Simulation summary

C$_{4}$H$_{7}$CdIN$_{2}$OS$_{2}$ (P2$_{1}$/c)
functional: r2SCAN+rVV10
bulk modulus: 14 GPa

As$_{3}$La$_{6}$S$_{2}$Sb (C2/m)
functional: r2SCAN+rVV10
bulk modulus: 72 GPa

La$_{3}$RhSe$_{2}$ (I4/mmm)
functional: r2SCAN+rVV10
bulk modulus: 69 GPa

GaLa$_{2}$Zn (P4/mmm)
functional: r2SCAN
bulk modulus: 50 GPa

GaPd$_{2}$Zr (P6$_{3}$/mmc)
functional: MACE-MPA-0 (machine-learned potential)
bulk modulus: 143 GPa

defect chalcopyrite Al$_{2}$HgSe$_{4}$
functional: r2SCAN
bulk modulus: 38 GPa
experimental value: bulk modulus 66 GPa (defect chalcopyrite, second-order Birch-Murnaghan fit, high-pressure X-ray diffraction)

Mg$_{5}$P$_{4}$Sr (P$\bar{3}$m1)
functional: r2SCAN
bulk modulus: 62 GPa

AsCCo$_{2}$Cr$_{4}$ (P$\bar{3}$m1), cell parameters taken from Cr$_{4}$Zn$_{2}$CAs
functional: PBEsol
bulk modulus: 128 GPa

BaF$_{2}$Sr (R$\bar{3}$m)
functional: HSE12s
bulk modulus: 36 GPa

Zr4GaC3 (P63/mmc)
functional: r2SCAN
bulk modulus: 168 GPa

tricalcium tungstate (Ca$_{3}$WO$_{6}$) (R$\bar{3}$)
functional: r2SCAN
bulk modulus: 119 GPa

Cu$_{3}$LaNi$_{4}$O$_{12}$ (Im$\bar{3}$)
functional: r2SCAN+U
bulk modulus: 198 GPa

In$_{3}$Ir (Pnma)
functional: r2SCAN
bulk modulus: 107 GPa

MgZn4Te5 (I-4m2)
functional: PBEsol
bulk modulus: 47 GPa

MgSmTl (P$\bar{6}$2m)
functional: r2SCAN
bulk modulus: 58 GPa

NiAs-type PtSn
functional: r2SCAN
bulk modulus: 146 GPa

MgBe2Te3 (Cc)
functional: r2SCAN
bulk modulus: 50 GPa

Ag$_{3}$NbS$_{2}$Te$_{2}$ (Cmm2)
functional: r2SCAN+rVV10
bulk modulus: 26 GPa

C$_{4}$H$_{7}$Al$_{3}$FN$_{2}$O$_{12}$P$_{3}$ (P$\bar{1}$)
functional: r2SCAN+rVV10
bulk modulus: 33 GPa

Ru$_{4}$ScV$_{3}$ (P4/mmm)
functional: PBEsol
bulk modulus: 242 GPa

trigonal LaYZn2Ga2 (P3m1)
functional: r2SCAN
bulk modulus: 73 GPa

B$_{2}$GdIr$_{3}$ (P6/mmm)
functional: r2SCAN
bulk modulus: 263 GPa

Ga$_{3}$Ir$_{2}$Sc$_{2}$ (C2/m)
functional: r2SCAN
bulk modulus: 133 GPa

FeRbSe$_{2}$ (I$\bar{4}$m2)
functional: r2SCAN
remark: not the ground state; doubtful: it relaxed to a cell whose proportions differ from the given one's by over 8%
bulk modulus: 32 GPa

BrLa$_{4}$P$_{3}$ (R$\bar{3}$m)
functional: r2SCAN
bulk modulus: 63 GPa

La2ZrN2Te2 (I4/mmm)
functional: r2SCAN
bulk modulus: 65 GPa

Br$_{6}$CsMgRb$_{3}$ (R$\bar{3}$c)
functional: r2SCAN+rVV10
bulk modulus: 16 GPa

Ni2MnTe3 (P21/m)
functional: r2SCAN+rVV10
bulk modulus: 32 GPa

lead(IV) sulfide (PbS$_{2}$) (I4/mcm)
functional: r2SCAN
bulk modulus: 58 GPa

MnNiZn (Cmcm)
functional: r2SCAN
bulk modulus: 140 GPa

GePd$_{2}$Sc$_{2}$ (C2/c)
functional: r2SCAN
bulk modulus: 122 GPa

Pt$_{2}$Sn$_{2}$VY (Pmn2$_{1}$)
functional: r2SCAN
bulk modulus: 125 GPa